At the r²SCAN level, MnCo3C (Pm-3m, cubic) shows a lightness in the CIE L*a*b* color space of 78, a CIE a* of -2, a CIELAB b* (+ yellow, − blue) of 3 and a C* of 3.

At the r²SCAN level, SrCaGe3 (Cmcm, orthorhombic) shows a lightness in the CIE L*a*b* color space of 71, a CIE a* of 1, a CIELAB b* (+ yellow, − blue) of 3 and a C* of 4.

According to r²SCAN, MoRu3 (Imm2) has a lightness in the CIE L*a*b* color space of 86, a CIE a* of 0.00, a CIELAB b* (+ yellow, − blue) of -1 and a C* of 1.

According to r²SCAN, Ba2Pt2In (Immm) has a lightness in the CIE L*a*b* color space of 75, a CIE a* of -1, a CIELAB b* (+ yellow, − blue) of 9 and a C* of 9.

At the r²SCAN+rVV10 level, Sc2HfSb3 (I4/mmm, tetragonal) shows a lightness in the CIE L*a*b* color space of 71, a CIE a* of -1, a CIELAB b* (+ yellow, − blue) of -2 and a C* of 2.

According to r²SCAN, CmIr2 (Fd-3m, cubic) has a lightness in the CIE L*a*b* color space of 85, a CIE a* of 1, a CIELAB b* (+ yellow, − blue) of 3 and a C* of 3.

According to r²SCAN, TaNbCrRu (F-43m) has a lightness in the CIE L*a*b* color space of 84, a CIE a* of 1, a CIELAB b* (+ yellow, − blue) of 4 and a C* of 4.

At the r²SCAN level, Sr2HfRuO6 (Fm-3m, cubic) shows a lightness in the CIE L*a*b* color space of 43, a CIE a* of -1, a CIELAB b* (+ yellow, − blue) of -10 and a C* of 10.

At the r²SCAN level, Ca3In2Ga (P-3m1) shows a lightness in the CIE L*a*b* color space of 82, a CIE a* of 9, a CIELAB b* (+ yellow, − blue) of 5 and a C* of 11.

At the r²SCAN level, YFeCoB2 (I-4m2) shows a lightness in the CIE L*a*b* color space of 71, a CIE a* of -1, a CIELAB b* (+ yellow, − blue) of 11 and a C* of 11.

According to r²SCAN, La2Rh3 (Cmce, orthorhombic) has a lightness in the CIE L*a*b* color space of 80, a CIE a* of 0.00, a CIELAB b* (+ yellow, − blue) of 1 and a C* of 1.

According to r²SCAN, Zr2PdGa (Amm2, orthorhombic) has a lightness in the CIE L*a*b* color space of 77, a CIE a* of 0.00, a CIELAB b* (+ yellow, − blue) of 6 and a C* of 6.